Simulation summary

At the r²SCAN+rVV10 with HSE06 band edges level, Cd vacancy in MgCdTe2 (P-4m2) (remark: further charges may be stable) shows a zero phonon line (electron capture at charge -1) of 1.23 eV, a relaxation energy (electron capture at charge -1) of 0.44 eV, a mean phonon energy (electron capture at charge -1) of 19 meV, a lower bound on the Huang Rhys factor (electron capture at charge -1) of 22.8, a classical barrier to nonradiative capture (electron capture at charge -1) of 0.35 eV and an emission peak if radiative (electron capture at charge -1) of 0.79 eV.
At the r2SCAN level, Al$_{2}$BiSb (I$\bar{4}$2d) shows a band edge's slope at 300 K (valence edge at a fixed lattice) of 0.18 meV/K, a band edge's zero point shift (valence edge at a fixed lattice) of 21 meV and a band edge's shift at 300 K (valence edge at a fixed lattice) of 61 meV.
At the HSE06 level, non-crystalline GaSiAsTeSe (atomic ratio Ga:Si:As:Te:Se = 12:16:25:33.8:13.2) (remark: a learned potential made the glass) shows a calculated gap without tail states of 1.739 eV.
According to r2SCAN, MgTa$_{2}$O$_{5}$ (Cmc2$_{1}$) has a calculated band gap of 0.7 eV.
According to HSE06, Cs$_{3}$PtO$_{2}$ (Pnnm) has a sizes of the largest moments within atomic spheres (Pt) of 0.43 μB and a sizes of the largest moments within atomic spheres (O) of 0.21 μB.
According to r2SCAN, Sc$_{6}$Se$_{5}$S (C2/m) has a reflectance (450 nm) of 11 %, a reflectance (550 nm) of 44 %, a reflectance (633 nm) of 55 % and a reflectance (650 nm) of 56 %.
At the r2SCAN level, La7Zn3N2 (Cmmm) shows a mean Bader basin volume (La) of 25.9 Å³, a mean Bader basin volume (Zn) of 33.8 Å³ and a mean Bader basin volume (N) of 14.3 Å³.
At the r²SCAN+rVV10 level, Ba$_{4}$BiS$_{2}$ (Cmcm) shows a quadrupole coupling size (S) of 1.55 MHz and a highest NQR line (S) of 0.823 MHz.
At the r2SCAN level, sodium monouranate (Na$_{2}$UO$_{4}$) (Pbca) shows an electron density of states mass of 36 m_e, an effective density of conduction states at 300 K of 5.3e+21 per cm³, a distance to the next conduction band of 0.00 eV, a hole mass of 3.4 m_e, a hole density of states mass of 5.0 m_e and an effective density of valence states at 300 K of 2.8e+20 per cm³.
According to r²SCAN+rVV10, Ca$_{2}$AsP (P3m1) has a nearest neighbours (As–P) of 2.50 Å and a nearest neighbours (Ca–P) of 2.87 Å.
At the r2SCAN level, NaCl-type thorium monosulphide shows a reflectance (450 nm) of 38 %, a reflectance (550 nm) of 74 %, a reflectance (633 nm) of 80 % and a reflectance (650 nm) of 81 %.
According to r²SCAN+SOC, cadmium diphosphide (CdP$_{2}$) (I4$_{1}$22) (remark: The undoped crystal's own electrons and holes change the coefficient by 10 μV/K or more up to 10¹⁸ per cm³ at 900 K, and the second set's often at heavier doping and lower temperature too. Those values hang on the gap, and on giving electrons and holes the same relaxation time. r2SCAN usually makes a gap too narrow. HSE06 gives these bands a gap of 1.36 eV) has a undoped conductivity over relaxation time (600 K) of 0.00041 ×10¹⁸ per Ω m s and a undoped conductivity over relaxation time (900 K) of 0.018 ×10¹⁸ per Ω m s.
According to r2SCAN, Ag$_{3}$Au$_{3}$In (P6$_{3}$/m) has a density of 13.64 g/cm³, an energy above competing phases of 46 meV/atom, a cohesive energy of 3.12 eV/atom and a states at Fermi level of 0.25 per eV per atom.
According to r²SCAN+rVV10 with HSE06 band edges, P63mc ZnS(10-10) [4H polytype] on Pnma SrV2O6(100) has a valence offset (film less substrate) of 3.06 eV and a conduction offset (film less substrate) of 2.30 eV.
According to r2SCAN, FeNiP$_{6}$ (C2/m) has a colour CIELAB (L*) of 75, a colour CIELAB (a*) of 1, a colour CIELAB (b*) of -2 and a colour CIELAB (C*) of 2.
At the vdW-DF3-opt1 level, face-centered cubic argon (at 3 GPa) shows a volume of 26 Å³ per atom.